formula; space group; system; theory; remark; result
Hf2Si4TiZr; Pm, monoclinic; -4.5% axial strain along [100] at fixed cross-section; GGA-PBEsol; -; calculated band gap 0.00 eV
V/amorphous SiO2 stack; -; -; r²SCAN; a learned potential made the glass; "EWF 3.93 eV; Φm of the separated electrode 3.87 eV; ideal work of separation with unrelaxed surfaces 2.86 J/m2"
BBa2BrO3; P-3m1, trigonal; V_Ba defect, Wyckoff position 2d (1/3, 2/3, 0.07), most favorable growth conditions for the defect; r²SCAN with HSE06 band edges; further charges may be stable; "E_form at the VBM (q = -1) 3.17 eV; E_form at the VBM (q = -2) 4.66 eV"
Ag2GeO6Te; R3, rhombohedral; electrons in the conduction band; r²SCAN + SOC; The undoped crystal's own electrons and holes change the coefficient by 10 μV/K or more up to 10¹⁸ per cm³ at 900 K, and the second set's often at heavier doping and lower temperature too. Those values hang on the gap, and on giving electrons and holes the same relaxation time. r2SCAN usually makes a gap too narrow. HSE06 gives these bands a gap of 1.97 eV; "Seebeck coefficient (1e+18 cm⁻³ doping, 600 K) -420 μV/K; Seebeck coefficient (1e+19 cm⁻³ doping, 600 K) -229 μV/K; Seebeck coefficient (1e+20 cm⁻³ doping, 600 K) -79 μV/K"